Calculated properties

[r²SCAN+U] barium hafnium vanadium oxide (Ba₃HfV₂O₉) (C2) (remark: without LO-TO splitting): highest zone-center phonon = 777 cm-1
[PET-OMat-S (machine-learned potential)] W2MnPd9 (P4/mmm) (remark: without LO-TO splitting): highest zone-center phonon = 206 cm-1
[PET-OMAD-S (machine-learned potential)] intermetallic ZrNi₅ (Cmmm), [010] axis strained uniaxially by -0.8% (remark: without LO-TO splitting): highest zone-center phonon = 266 cm-1
[PET-MAD-S 1.6 (machine-learned potential)] Pb4SSe2Te (P4/mmm) (remark: without LO-TO splitting): highest zone-center phonon = 184 cm-1